DFT results

| Formula | Theory | Result |
|---|---|---|
| Fm-3m Ag(110) on C2/m Sc2Si2O7(010) | r2SCAN+rVV10 | smallest cross-interface atomic separation 2.34 Å; interfacial dipole shift 0.82 eV |
| P-43m Cu3VS4(100) on Fd-3m C(100) | r2SCAN+rVV10 | smallest cross-interface atomic separation 1.73 Å |